Simulation summary

1. Tl2TeBr6 (P4/mnc, No. 128): PBEsol unit cell volume (18 atoms) 575.5 Å³
2. AgIrZn2 (I-4m2): LDA conventional cell volume 111.1 Å³, number of atoms in the cell 8
3. Al8C3N4 (R-3m, No. 166): MACE-MPA-0 (machine-learned potential) conventional cell volume (hexagonal axes) 511.3 Å³, number of atoms in the cell 45
4. Cu3CS (Pmmm): LDA unit cell volume 59.00 Å³, number of atoms in the cell 5
5. Ti2S2SeTe (P3m1): BEEF-vdW conventional cell volume (6 atoms) 139.8 Å³, volume per atom 23.30 Å³
6. Mn3Fe3PdNi (C2/m): PBEsol unit cell volume (16 atoms) 190.6 Å³
7. Na2Cu5Ge4O14 (P-1): r²SCAN+U unit cell volume (Z = 1) 321.2 Å³
8. tin monotelluride (Pnma, No. 62): PBEsol unit cell volume 241.2 Å³, number of atoms in the cell 8, volume per atom 30.16 Å³
9. Fe6MnPdB4 (Amm2): HSE06 unit-cell volume (24 atoms) 239.4 Å³
10. NbPt3 (I4/mmm, No. 139): r2SCAN unit-cell volume (8 atoms) 125.1 Å³, volume per atom 15.64 Å³
11. Ir3Sn4 (R-3m, No. 166): PBEsol unit cell volume (hexagonal axes, Z = 3) 422.5 Å³
12. biphosphammite (monoammonium phosphate): r²SCAN+rVV10 unit cell volume (Z = 4) 405.1 Å³
13. PuIrGe2 (Immm, No. 71): r2SCAN cell volume V 620.5 Å³, number of atoms in the cell 32, volume per atom 19.39 Å³
14. Mg2CdAuZn4 (Pm, No. 6): r2SCAN unit cell volume (Z = 1) 143.8 Å³, volume per atom 17.98 Å³
15. praseodymium oxide iodide (P4/nmm, No. 129): rev-vdW-DF2 conventional cell volume 154.8 Å³, number of formula units Z 2
16. Pd2Ni2SnGe (C2/m, No. 12): SevenNet-0 (machine-learned potential) unit cell volume 359.5 Å³, number of atoms in the cell 24
17. TiNb2Cu (P4mm, No. 99): r2SCAN cell volume (4 atoms) 64.68 Å³, volume per atom 16.17 Å³
18. Ru6Zn4SiGe (C2/m): r2SCAN unit cell volume 317.8 Å³, number of formula units Z 2
19. Na2Zn3(SeO3)4 (C2/c, No. 15): revTPSS cell volume 1221 Å³, number of formula units Z 4, volume per atom 14.53 Å³
20. AuAg (Pm-3m): WC cell volume 34.56 Å³, number of atoms in the cell 2
21. Hf2Zr3SSe9 (Cm, No. 8): rev-vdW-DF2 volume of the unit cell (30 atoms) 743.2 Å³
22. Cs2ThCl4IBr (Cm): SevenNet-0+D3(BJ) (machine-learned potential) cell volume V (18 atoms) 660.6 Å³, volume per atom 36.70 Å³
23. HoB6O9(OH)3 (R3c): r2SCAN volume of the unit cell (hexagonal axes) 1249 Å³, number of formula units Z 6
24. Ge4SnSiN8 (Pm): PET-OMAD-S (machine-learned potential) unit cell volume 177.4 Å³, number of atoms in the cell 14